First-principles data

## orthorhombic In5N4As in Imm2
HISS results
unit cell volume (20 atoms): 341.3 Å³

## rhombohedral sodium indium oxide (NaInO2) in R-3m
PET-OMat-S (machine-learned potential) results
unit cell volume (hexagonal axes, 12 atoms): 190.0 Å³

## trigonal PbGe5C2 in P3m1
SCAN results
unit cell volume (Z = 1): 142.3 Å³
volume per atom: 17.79 Å³

## BaAg2SiS4 in I222
r2SCAN results
unit cell volume (Z = 2): 370.9 Å³